Simulation summary

With r²SCAN+rVV10, we obtain for Sr<sub>2</sub>CaO<sub>3</sub> (C2/m) a magnetic moment of 0.00 μB/atom.

With r2SCAN, we obtain for EuPtIn (Pnma) a magnetic moment of 0.00 μB/atom.

With PBEsol+SOC, we obtain for VW3Se7Te (P3m1) a magnetic moment of 0.07 μB/atom.

With r2SCAN, we obtain for LiLa<sub>4</sub>Cd<sub>3</sub> (I4/mmm) a magnetic moment of 0.18 μB/atom.